First-principles data

Q: What does r2SCAN give for Ru₂ScSi₂ [No. 57]?
A: The V_zz at the Sc nucleus is 1.58 ×10²¹ V/m², the Sc-site field-gradient asymmetry parameter is 0.06, the magnitude of the Sc quadrupole coupling constant is 8.41 MHz and the highest zero-field quadrupole resonance frequency of the Sc nuclei is 1.80 MHz.

Task: estimate the r2SCAN-L result for Sn₂YCa [No. 123].
Answer: volume per atom 27 Å³ per atom

Q: What does r2SCAN+rVV10 give for kesterite SnZnAg₂Te₄?
A: The energy above the ground-state hull is 18 meV atom⁻¹, the energy of cohesion is 2.92 eV atom⁻¹, the crystal density is 5.98 g/cm3 and the formation energy with SOC is -0.229 eV atom⁻¹.

Task: estimate the r2SCAN+rVV10 result for I4/mmm Ca4As2O(001) on F-43m Li2AgSb(110).
Answer: ideal work of separation (W_sep) 0.88 J/m2, shortest film–substrate distance 2.45 Å and interfacial dipole shift -1.45 eV